Computed values

DFT (r2SCAN) run on NaYb2OsO6 (space group Pmn21) finished: density of states effective mass for electrons = 14 m0, NC (300 K) = 1.4e+21 cm^-3, ΔE to next CB (same spin) = 0.00 eV, opposite-spin CB edge relative to the overall CB minimum = 0.70 eV, mh = 4.2 m0, hole DOS mass mdh = 4.4 m0
hybrid DFT (HSE06) run on SC16 gallium monoarsenide, +0.75% biaxial strain in the (111) plane finished: theoretical energy gap = 0.00 eV; vs measured: unstrained GaAs (cubic, F-43m): band gap = 1.42 eV (direct)
r2SCAN shifted to the HSE06 gap run on CaPu2B10O19 (space group C2) finished: refractive index for 589 nm light polarised parallel to the b-axis = 1.67, real part of the refractive index at 589 nm with the electric field 39° off the a axis = 1.67, index of refraction at 589 nm for light polarized 40° from the c-axis = 1.71
r2SCAN+U run on Ag2FeAlO4 (space group P-3m1) finished: largest sphere-integrated spin magnetic moment = 3.97 Bohr magnetons